crystal  space group  functional  result
ZrZnSi  P-62m  MACE-MPA-0 (machine-learned potential)  volume of the unit cell (9 atoms) 151.5 Å³; volume per atom 16.83 Å³
BGa3Al4N8  P3m1  r2SCAN meta-GGA  unit cell volume 164.1 Å³; number of atoms in the cell 16
ordered InGa0.5Al0.5O3  P-6m2  GGA-PBE  unit cell volume 115.9 Å³; number of atoms in the cell 10
Cr2NbWN4  P3m1  PET-OMat-S (machine-learned potential)  conventional cell volume (Z = 1) 92.44 Å³
HfBeZn  P63/mmc  r2SCAN meta-GGA  cell volume (Z = 2) 88.74 Å³; volume per atom 14.79 Å³
RuCoPt3Al5  Amm2  GGA-PBE  unit cell volume (Z = 2) 276.4 Å³
CuMg2GaSe4  I-42m  r2SCAN meta-GGA  unit cell volume (Z = 2) 383.4 Å³
Cd4P2I3  Pbca  RPBE  cell volume 2314 Å³; number of atoms in the cell 72; volume per atom 32.14 Å³